Computed values

| formula | space group | method | calculated direct band gap [eV] | calculated band gap with SOC [eV] |
|---|---|---|---|---|
| Sr2ScBi2 | Ibam, No. 72 | HSE | 0.84 | 0.53 |